Simulation summary

At the r²SCAN + spin-orbit coupling level, electron carriers in CaAg2F8 in I422 shows a (PF/τ)_max (300 K) of 17 ×10¹⁰ W/(m K² s), a (PF/τ)_max (600 K) of 24 ×10¹⁰ W/(m K² s) and a (PF/τ)_max (900 K) of 23 ×10¹⁰ W/(m K² s). According to DFT (r2SCAN), Ir3Ga2S2 in R-3m has an imaginary part of the interband dielectric function at 3 eV of 10 and an imaginary part of the interband dielectric function at 5 eV of 11. At the DFT (r2SCAN) level, Sr2ZnBiN in P4/mmm shows a density of states at the Fermi level with spin-orbit coupling of 0.11 per eV per atom. At the r²SCAN+rVV10 level, Li2UCl6 in P-31c shows a number of electrons in occupied 6d states per U atom of 2.2, a number of electrons in occupied 5f states per U atom of 2.8, a uranium 5f band centre (filled states only, valence band top at zero) of -0.96 eV, a number of electrons in occupied 3p states per Cl atom of 5.4 and a chlorine 3p band centre (filled states only, valence band top at zero) of -3.31 eV. According to r²SCAN+U, Mg3Mo7O24 in R3 has a formation energy of -2.1 eV atom⁻¹. At the DFT (r2SCAN) level, double perovskite Ba2EuSbO6 shows an energy above hull (E_hull) of 0.0 meV/atom, a cohesive energy (E_coh) of 5.33 eV atom⁻¹, a ρ of 6.93 g/cc and a DFT+SOC formation energy of -2.747 eV atom⁻¹. Experimentally, Ba2EuSbO6 (Fm-3m) has a density of 6.996 g/cm³. According to r²SCAN+rVV10 shifted to the HSE06 gap, C28H28CoN2O12 in P-1 has a refractive index in the long-wavelength limit of 1.77, an ε_inf of 3.13, a n(589 nm) of 1.81, an optical anisotropy Δn in the long-wavelength limit of 0.351, a Δn(589 nm) of 0.400 and an Abbe number (ν_d) of 25. According to DFT (r2SCAN), Y3AgAu2 in P4/mmm has a single-crystal elastic constant C11 of 129 GPa, a single-crystal elastic constant C12 of 67.2 GPa, a single-crystal elastic constant C13 of 66.0 GPa, a single-crystal elastic constant C33 of 125 GPa, a single-crystal elastic constant C44 of 34.6 GPa and a single-crystal elastic constant C66 of 34.5 GPa. According to r²SCAN with HSE06 band edges, carbon replacing nitrogen (CN) in Hf2ON2 in P1 (1a site at (0.5, 0.26, 0.03)) (remark: further charges may be stable) has an emission bandwidth at 300 K for electron capture by a center of charge 0 of 0.53 eV. At the r²SCAN+rVV10 level, C16H8Br4I3S12 in P-1 shows a centre of gravity of the occupied I 5p states with respect to the Fermi energy of -2.30 eV, a number of electrons in occupied 4p states per Br atom of 4.9 and a centre of gravity of the occupied Br 4p states with respect to the Fermi energy of -4.37 eV. According to DFT (r2SCAN), ErSi in Cmcm has a N(E_F) of 0.45 per eV per atom. At the hybrid DFT (HSE06) level, the (010) face of BaSrTiSe4 in P2_1/m (terminated by Se over BaSrTiSe2, from the bulk band edges) shows an E_vac − E_CBM of 3.7 eV. According to r²SCAN+U+rVV10, TiOCl in Pmmn has an average on-site harmonic force constant for titanium of 249 N/m, an average on-site harmonic force constant for oxygen of 204 N/m and an average on-site harmonic force constant for chlorine of 96 N/m. According to DFT (r2SCAN), Sc2MgAg in P4/mmm has a ρλ figure of merit along the worst transport axis of 44.7 ×10⁻¹⁶ Ω m². At the HSE06+BSE level, NaLi2BiI6 in R3 (biaxially strained by +3% in the (0001) plane) shows a binding energy E_b of the lowest-energy direct exciton of 0.690 eV, an excitation energy of the lowest-lying bright excitonic state of 2.748 eV and a refractive index n at 589 nm with electron-hole interaction of 2.576. According to r²SCAN with HSE06 band edges, interstitial O in BaCa(CO3)2 in P321 (in the growth that favours it most) has a formation energy with the Fermi level at midgap of 2.12 eV.